First-principles data

half-Heusler SnGaLi
functional: r2SCAN meta-GGA
cell volume V (12 atoms): 253.7 Å³

AlB2-type erbium disilicide
functional: PET-OMat (a learned potential that was trained on PBE), at its own relaxed structure and not DFT's
unit cell volume: 56.22 Å³
number of atoms in the cell: 3

PtCo4W in F-43m
functional: r2SCAN meta-GGA
remark: doubtful
volume of the unit cell: 292.4 Å³
number of atoms in the cell: 24

Rb3AuC4N4 in R3c
functional: PET-OMat-S (machine-learned potential)
unit cell volume (hexagonal axes, 72 atoms): 1667 Å³

Sc3InN4 in C2/m
functional: DFT (PBEsol)
unit cell volume: 184.7 Å³
number of formula units Z: 2

Ti2NF2Cl in Pmmm
functional: DFT (PBEsol)
conventional cell volume: 79.40 Å³
number of formula units Z: 1
volume per atom: 13.23 Å³

ReNb in Cmmm
functional: DFT (PBE)
unit-cell volume (4 atoms): 65.15 Å³

TlCaBr3 in Cmcm
functional: r2SCAN+rVV10
volume of the unit cell: 634.6 Å³
number of atoms in the cell: 20

BaRhO6I in P312
functional: r2SCAN+rVV10
unit-cell volume: 135.9 Å³
number of formula units Z: 1

GdFe4B in P6/mmm
functional: PBE+U
conventional cell volume: 158.0 Å³
number of formula units Z: 2
volume per atom: 13.17 Å³

TaTiO4 in C2/m
functional: r2SCANh
unit-cell volume: 266.6 Å³
number of formula units Z: 4

Pt3Co3Fe2 in P-4m2
functional: DFT (PBE)
volume of the unit cell: 104.9 Å³
number of formula units Z: 1
volume per atom: 13.11 Å³

CuAg3 in I4/mmm
functional: r2SCAN+rVV10
unit cell volume: 124.8 Å³
number of atoms in the cell: 8

ordered InP0.25Sb0.75 in Amm2
functional: DFT (PBE)
unit cell volume: 541.4 Å³
number of atoms in the cell: 16

AlNaK2As2 in Ibam
functional: DFT (PBE)
unit cell volume: 670.8 Å³
number of formula units Z: 4

Sn2InZr in P4/mmm
functional: r2SCAN meta-GGA
cell volume: 95.10 Å³
number of atoms in the cell: 4

Mn7Y8LaO24 in P-1
functional: r2SCAN+U
unit cell volume: 477.2 Å³
number of formula units Z: 1
volume per atom: 11.93 Å³

β-cobalt aluminide
functional: PET-OMat-S (machine-learned potential)
unit-cell volume: 23.18 Å³
number of formula units Z: 1

HgMgTe2 in Amm2
functional: DFT (PBEsol)
unit cell volume: 1085 Å³
number of formula units Z: 8

GeO2 (germanium dioxide) in I-42d
functional: r2SCAN meta-GGA
volume of the conventional unit cell (12 atoms): 192.0 Å³
volume per atom: 16.00 Å³

BaPbSe2 in R-3m
functional: PET-OMat-S (machine-learned potential)
volume of the unit cell (hexagonal axes): 404.5 Å³
number of atoms in the cell: 12

ordered Mg0.8Zn0.2O in I4/mmm
functional: MACE-MPA-0 (machine-learned potential)
conventional cell volume (20 atoms): 195.3 Å³

AuScCd in P-62m
functional: DFT (PBEsol)
unit cell volume: 174.6 Å³
number of formula units Z: 3
volume per atom: 19.40 Å³

ZnMg2O3 in Immm
functional: r2SCAN meta-GGA
cell volume: 113.3 Å³
number of formula units Z: 2